Simulation summary

NiMgGe in Pnma by r2SCAN meta-GGA => theoretical band gap Eg 0.00 eV